Simulation summary

Crystal  Symmetry  Theory  Result
Ge$_2$TeS$_2$  Cc, No. 9  r2SCAN+rVV10 and r2SCAN  electron Frohlich coupling 1.24; electron polaron binding 35 meV; electron polaron mass 1.3 m_e; hole Frohlich coupling 1.35; hole polaron binding 38 meV; hole polaron mass 1.6 m_e
Ru$_2$ZrSi  Fm-3m, No. 225  DFT-r2SCAN  electron Frohlich coupling 0.286; electron polaron binding 11 meV; hole Frohlich coupling 0.148; hole polaron binding 5.8 meV; hole polaron mass 0.17 m_e; mean longitudinal polar phonon 39 meV
ordered AgTe$_{0.5}$SeS$_{0.5}$  Cc, No. 9  r2SCAN+rVV10 and r2SCAN  electron Frohlich coupling 0.584; electron polaron binding 10 meV; hole Frohlich coupling 0.528; hole polaron binding 9.0 meV; hole polaron mass 0.45 m_e; mean longitudinal polar phonon 17 meV
CaBi2O4  C2/m  r2SCAN+rVV10 and r2SCAN  electron Frohlich coupling 2.05; electron polaron binding 111 meV; electron polaron mass 0.77 m_e; hole Frohlich coupling 5.07; hole polaron binding 288 meV; mean longitudinal polar phonon 52 meV
Zn2SnO4  P4122  DFT-r2SCAN  electron Frohlich coupling 1.10; electron polaron binding 74 meV; electron polaron mass 0.30 m_e; mean longitudinal polar phonon 67 meV
praseodymium metaphosphate  C222$_1$, No. 20  DFT-r2SCAN  electron Frohlich coupling 2.87; electron polaron binding 179 meV; electron polaron mass 1.1 m_e; mean longitudinal polar phonon 60 meV
K$_2$Ni$_3$S$_4$  Fddd, No. 70  DFT-r2SCAN  electron Frohlich coupling 1.79; electron polaron binding 30 meV; electron polaron mass 1.7 m_e
CdC$_2$O$_2$N$_2$H$_6$I$_2$  P-1, No. 2  r2SCAN+rVV10 and r2SCAN  electron Frohlich coupling 4.48; electron polaron binding 132 meV; mean longitudinal polar phonon 27 meV
KNaSnF$_6$  Pna2$_1$, No. 33  DFT-r2SCAN  electron Frohlich coupling 5.32; electron polaron binding 215 meV; electron polaron mass 3.3 m_e; mean longitudinal polar phonon 37 meV
barium orthotellurate  P2$_1$/c, No. 14  DFT-r2SCAN  electron Frohlich coupling 2.92; electron polaron binding 146 meV; electron polaron mass 1.2 m_e; mean longitudinal polar phonon 48 meV
Cs2NaHoCl6  Fm-3m  r2SCAN+rVV10 and r2SCAN  electron Frohlich coupling 7.14; hole Frohlich coupling 9.58; mean longitudinal polar phonon 21 meV
Na$_5$NbO$_5$  C2/c, No. 15  DFT-r2SCAN  electron Frohlich coupling 2.48; electron polaron binding 160 meV; electron polaron mass 0.93 m_e; hole Frohlich coupling 9.69; mean longitudinal polar phonon 62 meV
Li3AlMo2O6(AsO4)2  P-1  DFT-r2SCAN  electron Frohlich coupling 6.38; hole Frohlich coupling 7.44; mean longitudinal polar phonon 67 meV
strontium pyroborate  P2$_1$/c, No. 14  DFT-r2SCAN  electron Frohlich coupling 2.71; electron polaron binding 155 meV; electron polaron mass 0.87 m_e; mean longitudinal polar phonon 55 meV
TeSe$_4$  Cc, No. 9  r2SCAN+rVV10 and r2SCAN  electron Frohlich coupling 1.08; electron polaron binding 17 meV
Bi$_2$MgO$_4$  P4$_2$/mbc, No. 135  DFT-r2SCAN  electron Frohlich coupling 3.49; electron polaron binding 158 meV; hole Frohlich coupling 4.22; hole polaron binding 189 meV; hole polaron mass 7.4 m_e; mean longitudinal polar phonon 42 meV